DFT results

We ran r²SCAN on the BaMg2Ge2(001) surface (No. 139) (terminated by half a layer of Ba, with Ge beneath) and found that its surface relaxation Δz of the outer Ba atoms (relative to the slab center, outward positive) is -0.09 Å.

We ran r²SCAN on the delafossite CuInO2(01-15) surface (No. 166) (terminated by half a layer of Cu, with InO2 beneath) and found that its surface relaxation Δz of the outer Cu atoms (relative to the slab center, outward positive) is -0.94 Å.

We ran r²SCAN on the SrZrP2(10-14) surface (No. 166) (P-terminated, with SrZr beneath) and found that its surface relaxation Δz of the outer P atoms (relative to the slab center, outward positive) is 0.01 Å.

We ran r²SCAN on the Rb(100) surface (No. 229) (Rb-terminated, with Rb beneath) and found that its surface relaxation Δz of the outer Rb atoms (relative to the slab center, outward positive) is 0.02 Å.

We ran r²SCAN on the Ca2B2O5(100) surface (No. 19) (terminated by CaO2 (out of Ca2BO4), with B, half a layer of O, BO (out of Ca2BO4), Ca2O3 (out of Ca2BO4), B, half a layer of O, CaBO2 (out of Ca2BO4) and Ca2BO4 beneath) and found that its surface relaxation Δz of the outer O atoms (relative to the slab center, outward positive) is -0.04 Å and its surface relaxation Δz of the outer Ca atoms (relative to the slab center, outward positive) is -0.14 Å.

When the Ba3Lu2O6(101) surface (No. 139) (LuO-terminated, with O beneath) is calculated with r²SCAN, the surface relaxation Δz of the outer Lu atoms (relative to the slab center, outward positive) is -0.18 Å and the surface relaxation Δz of the outer O atoms (relative to the slab center, outward positive) is 0.01 Å.

We ran r²SCAN on the TaRuRhZn(110) surface (No. 216) (TaRuRhZn-terminated, with TaRuRhZn beneath) and found that its surface relaxation Δz of the outer Ta atoms (relative to the slab center, outward positive) is -0.11 Å, its surface relaxation Δz of the outer Ru atoms (relative to the slab center, outward positive) is -0.08 Å, its surface relaxation Δz of the outer Rh atoms (relative to the slab center, outward positive) is -0.08 Å and its surface relaxation Δz of the outer Zn atoms (relative to the slab center, outward positive) is 0.24 Å.

We ran r²SCAN on the (110) surface of ZrAs (Fm-3m) (ending in ZrAs over ZrAs) and found that its surface relaxation Δz of the outer Zr atoms (relative to the slab center, outward positive) is -0.29 Å and its surface relaxation Δz of the outer As atoms (relative to the slab center, outward positive) is 0.16 Å.

When the NbRu(110) surface (No. 123) (NbRu-terminated, with NbRu beneath) is calculated with r²SCAN, the surface relaxation Δz of the outer Ru atoms (relative to the slab center, outward positive) is -0.23 Å and the surface relaxation Δz of the outer Nb atoms (relative to the slab center, outward positive) is 0.03 Å.

We ran r²SCAN on the D022 VPt3(101) surface (terminated by half a layer of V, with Pt beneath) and found that its surface relaxation Δz of the outer V atoms (relative to the slab center, outward positive) is -0.35 Å.

When the Sc6GeS5(010) surface (No. 12) (Sc2S2-terminated, with Sc2GeS beneath) is calculated with r²SCAN, the surface relaxation Δz of the outer Sc atoms (relative to the slab center, outward positive) is -0.19 Å and the surface relaxation Δz of the outer S atoms (relative to the slab center, outward positive) is 0.06 Å.

We ran r²SCAN on the Au2TiAl(100) surface (No. 225) (terminated by half a layer of Au, with TiAl beneath) and found that its surface relaxation Δz of the outer Au atoms (relative to the slab center, outward positive) is -0.26 Å.

When the (001) surface of SnS (Cmcm) (ending in half a plane of SnS over SnS) is calculated with r2SCAN+rVV10, the surface relaxation Δz of the outer S atoms (relative to the slab center, outward positive) is 0.03 Å and the surface relaxation Δz of the outer Sn atoms (relative to the slab center, outward positive) is -0.27 Å.

When the (001) surface of Tl4Nb2S11 (P-1) (ending in Tl over S) is calculated with r2SCAN+rVV10, the surface relaxation Δz of the outer Tl atoms (relative to the slab center, outward positive) is -0.18 Å.

When the YSc3O(001) surface (No. 14) (Sc2O-terminated, with YSc beneath) is calculated with r²SCAN, the surface relaxation Δz of the outer Sc atoms (relative to the slab center, outward positive) is -0.04 Å and the surface relaxation Δz of the outer O atoms (relative to the slab center, outward positive) is -0.17 Å.

We ran r²SCAN on the (010) surface of Ba3P3N7 (P2/c) (ending in 2 Ba over N) and found that its surface relaxation Δz of the outer Ba atoms (relative to the slab center, outward positive) is -0.16 Å.

When the NaGaCr2O8(110) surface (No. 12) (terminated by half a layer of O, with Cr, half a layer of O and 2 O beneath) is calculated with r²SCAN, the surface relaxation Δz of the outer O atoms (relative to the slab center, outward positive) is -0.11 Å.

When the BaMg2InSn(100) surface (No. 129) (BaMg2InSn-terminated, with BaMg2InSn beneath) is calculated with r²SCAN, the surface relaxation Δz of the outer Ba atoms (relative to the slab center, outward positive) is -0.08 Å, the surface relaxation Δz of the outer In atoms (relative to the slab center, outward positive) is -0.10 Å and the surface relaxation Δz of the outer Sn atoms (relative to the slab center, outward positive) is 0.11 Å.

When the La5Sn3O(100) surface (No. 140) (La2Sn-terminated, with LaSnO beneath) is calculated with r²SCAN, the surface relaxation Δz of the outer Sn atoms (relative to the slab center, outward positive) is -0.17 Å and the surface relaxation Δz of the outer La atoms (relative to the slab center, outward positive) is -0.18 Å.

We ran r2SCAN+rVV10 on the La4B2CI5(100) surface (No. 12) (terminated by 2 I, with LaI2 beneath) and found that its surface relaxation Δz of the outer I atoms (relative to the slab center, outward positive) is 0.02 Å.

We ran r²SCAN on the DyMg(110) surface (No. 221) (DyMg-terminated, with DyMg beneath) and found that its surface relaxation Δz of the outer Dy atoms (relative to the slab center, outward positive) is -0.22 Å and its surface relaxation Δz of the outer Mg atoms (relative to the slab center, outward positive) is 0.10 Å.

When the La6Bi2Sb3Se(001) surface (No. 12) (terminated by half a layer of Se, with La beneath) is calculated with r2SCAN+rVV10, the surface relaxation Δz of the outer Se atoms (relative to the slab center, outward positive) is -0.37 Å.

When the La2Cu2O5(111) surface (No. 55) (terminated by O (out of LaCuO), with La, Cu, O, O, LaCu (out of LaCuO) and O beneath) is calculated with r²SCAN, the surface relaxation Δz of the outer O atoms (relative to the slab center, outward positive) is -0.52 Å.

When the Co7NiSi16(100) surface (No. 225) (terminated by half a layer of Co, with 8 Si beneath) is calculated with r²SCAN, the surface relaxation Δz of the outer Co atoms (relative to the slab center, outward positive) is -0.18 Å.